First-principles data

* tetragonal Zn3S2Se [I-4m2], -0.5% isotropic strain within the (100) plane: DFT (PBEsol) strain energy per atom 0.686 meV atom⁻¹, mean in-plane normal stress in the tension-positive convention -0.697 GPa
* tetragonal HfS [I4_1md], -3% isotropic strain within the (001) plane: DFT (LDA) strain energy per atom 34.24 meV atom⁻¹, mean in-plane normal stress in the tension-positive convention -11.42 GPa
* monoclinic ordered InAs0.25P0.25Sb0.5 [Cm], under +1.2% shear between [010] and [100]: DFT (PBEsol) strain energy per atom 0.250 meV atom⁻¹, shear stress 0.219 GPa
* triclinic La3AuS6 [P-1], -1.2% isotropic strain within the (001) plane: DFT (r2SCAN) strain energy per atom 2.401 meV atom⁻¹, mean in-plane normal stress in the tension-positive convention -1.242 GPa
* orthorhombic Mn2Co3NiAu2N [Fmm2], -2.25% (001) biaxial strain, out-of-plane dimension fixed: MACE-MPA-0 (machine-learned potential) strain energy per atom 14.93 meV atom⁻¹, mean in-plane normal stress in the tension-positive convention -9.079 GPa
* hexagonal GaP, +3% (11-20) biaxial strain, out-of-plane dimension fixed: DFT (LDA) strain energy per atom 23.58 meV atom⁻¹, mean in-plane normal stress in the tension-positive convention 5.906 GPa
* rhombohedral BaLaNO [R3m], +1.5% isotropic strain within the (10-10) plane: PBEsol+D4 strain energy per atom 2.093 meV atom⁻¹, mean in-plane normal stress in the tension-positive convention 1.671 GPa
* monoclinic IrRhSi2 [P2_1/m], +0.5% isotropic strain within the (010) plane: DFT (PBEsol) strain energy per atom 0.637 meV atom⁻¹, mean in-plane normal stress in the tension-positive convention 1.526 GPa
* tetragonal Bi2O2Se [I4/mmm], +2% isotropic strain within the (100) plane: PET-OMat-S (machine-learned potential) strain energy per atom 5.685 meV atom⁻¹, mean in-plane normal stress in the tension-positive convention 2.335 GPa
* In7GaP5Sb3 [R3m], +0.75% biaxial strain in the (0001) plane: HSEsol strain energy per atom 1.281 meV atom⁻¹, mean in-plane normal stress in the tension-positive convention 0.980 GPa
* tetragonal ScAl5N6 [P-4m2], +1.6% (110) biaxial strain, out-of-plane dimension fixed: DFT (PBEsol) strain energy per atom 6.925 meV atom⁻¹, mean in-plane normal stress in the tension-positive convention 6.260 GPa
* tetragonal Ag3In2Sn2 [I4mm], +2% (001) biaxial strain, out-of-plane dimension fixed: PET-OMat-S (machine-learned potential) strain energy per atom 5.951 meV atom⁻¹, mean in-plane normal stress in the tension-positive convention 1.972 GPa
* monoclinic BaScAgSe3 [P2_1/m], -0.8% isotropic strain within the (001) plane: PET-OMat-S (machine-learned potential) strain energy per atom 0.638 meV atom⁻¹, mean in-plane normal stress in the tension-positive convention -0.468 GPa
* rhombohedral Be2HgZn2Se5 [R3m], ε_[11-20] = +0.75%, uniaxial: PET-OMat-S (machine-learned potential) strain energy per atom 0.259 meV atom⁻¹, uniaxial stress (+ tensile, − compressive) 0.505 GPa
* W3Pb [Pm-3n], +1.5% biaxial strain in the (111) plane: EAM (force field) strain energy per atom 9.483 meV atom⁻¹, mean in-plane normal stress in the tension-positive convention 5.099 GPa
* trigonal In5AlP4As2 [P3m1], +0.8% isotropic strain within the (0001) plane: GFN1-xTB (tight binding) strain energy per atom 1.188 meV atom⁻¹, mean in-plane normal stress in the tension-positive convention 0.909 GPa
* TiRh [P4/mmm], +2% biaxial strain in the (001) plane, other dimensions held: CHGNet 0.3.0 (machine-learned potential) strain energy per atom 12.40 meV atom⁻¹, mean in-plane normal stress in the tension-positive convention 5.586 GPa
* tetragonal VCrPt6 [P4/mmm], -0.75% isotropic strain within the (001) plane: MACE-MPA-0 (machine-learned potential) strain energy per atom 1.898 meV atom⁻¹, mean in-plane normal stress in the tension-positive convention -2.735 GPa
* hexagonal CaCdAsH [P6_3mc], ε_[11-20] = +1.5%, uniaxial: DFT (PBEsol) strain energy per atom 1.144 meV atom⁻¹, uniaxial stress (+ tensile, − compressive) 1.250 GPa
* cubic Mg6TiO8 [Fm-3m], ε_[001] = +2%, uniaxial: PET-OMAD-S (machine-learned potential) strain energy per atom 2.343 meV atom⁻¹, uniaxial stress (+ tensile, − compressive) 3.659 GPa
* monoclinic ordered AgCuAl0.5In0.5GaSe2Te2 [C2], +2% (100) biaxial strain, out-of-plane dimension fixed: DFT (PBEsol) strain energy per atom 7.720 meV atom⁻¹, mean in-plane normal stress in the tension-positive convention 2.336 GPa
* 3R-LaCuO2, +3% uniaxial deformation along [11-20], cell otherwise fixed: MS1 strain energy per atom 6.995 meV atom⁻¹, uniaxial stress (+ tensile, − compressive) 4.311 GPa
* wurtzite InSb [P63mc], +2.4% uniaxial strain along [0001]: MS-PBEl strain energy per atom 5.649 meV atom⁻¹, uniaxial stress (+ tensile, − compressive) 1.820 GPa
* rhombohedral ordered Sn0.75Ge0.25Se [R3m], ε_[0001] = +1%, uniaxial: DFT (PBEsol) strain energy per atom 0.234 meV atom⁻¹, uniaxial stress (+ tensile, − compressive) 0.314 GPa